{"formula": "Ba2H2Br3Cl", "sg": "Pm", "xc": "DFT (r2SCAN)", "mean high-frequency relative permittivity": 3.067, "long-wavelength index of refraction (isotropic average)": 1.751}
{"formula": "GaAl2BP4", "sg": "R3m", "case": "+1.2% equibiaxial strain in (0001)", "xc": "DFT-PBEsol", "remark": "doubtful", "mean high-frequency relative permittivity": 9.782, "long-wavelength index of refraction (isotropic average)": 3.128}
{"formula": "BeZnSi2Sb2P2", "sg": "C2", "xc": "DFT (r2SCAN)", "remark": "doubtful", "mean high-frequency relative permittivity": 11.47, "long-wavelength index of refraction (isotropic average)": 3.387}
{"formula": "LiBa2O6Br", "sg": "Fm-3m", "xc": "DFT-PBEsol", "remark": "doubtful", "mean high-frequency relative permittivity": 4.536, "long-wavelength index of refraction (isotropic average)": 2.130}
{"formula": "Tl2AlH5", "sg": "P4/mmm", "xc": "HLE16", "mean high-frequency relative permittivity": 4.475, "long-wavelength index of refraction (isotropic average)": 2.115}
{"formula": "ordered In0.2Al0.8Sb", "sg": "Imm2", "case": "-1.5% equibiaxial strain in (001)", "xc": "DFT-PBEsol", "remark": "doubtful", "mean high-frequency relative permittivity": 12.65, "long-wavelength index of refraction (isotropic average)": 3.557}
{"formula": "NaAu2AlF6", "sg": "R-3", "xc": "DFT-PBEsol", "remark": "doubtful", "mean high-frequency relative permittivity": 3.476, "long-wavelength index of refraction (isotropic average)": 1.864}
{"formula": "Cs2Mg2PAs", "sg": "P4mm", "xc": "DFT-PBEsol", "remark": "doubtful", "mean high-frequency relative permittivity": 7.088, "long-wavelength index of refraction (isotropic average)": 2.662}
{"formula": "Ba2InGaO5", "sg": "Ima2", "xc": "DFT-PBEsol", "mean high-frequency relative permittivity": 4.390, "long-wavelength index of refraction (isotropic average)": 2.095}
{"formula": "SbP3", "sg": "R3", "xc": "DFT-PBEsol", "remark": "doubtful", "mean high-frequency relative permittivity": 30.79, "long-wavelength index of refraction (isotropic average)": 5.548}
{"formula": "GaAlSe3", "sg": "Cc", "xc": "DFT-PBEsol", "mean high-frequency relative permittivity": 7.183, "long-wavelength index of refraction (isotropic average)": 2.680}
{"formula": "KGaS2", "sg": "C2/c", "xc": "DFT-PBEsol", "mean high-frequency relative permittivity": 4.003, "long-wavelength index of refraction (isotropic average)": 2.001}
{"formula": "Na2AuCuSe2", "sg": "C2/m", "xc": "DFT-PBEsol", "remark": "doubtful: two programs disagree under PBEsol", "mean high-frequency relative permittivity": 8.458, "long-wavelength index of refraction (isotropic average)": 2.908}
{"formula": "Cs4AuCuAs2", "sg": "C2/m", "xc": "DFT (r2SCAN)", "remark": "doubtful", "mean high-frequency relative permittivity": 6.312, "long-wavelength index of refraction (isotropic average)": 2.512}
{"formula": "KNaTeBr2Cl4", "sg": "C2", "xc": "DFT (LDA)", "mean high-frequency relative permittivity": 3.256, "long-wavelength index of refraction (isotropic average)": 1.804}
{"formula": "Ba3O2Te", "sg": "P-3m1", "xc": "DFT-PBEsol", "remark": "doubtful", "mean high-frequency relative permittivity": 6.497, "long-wavelength index of refraction (isotropic average)": 2.549}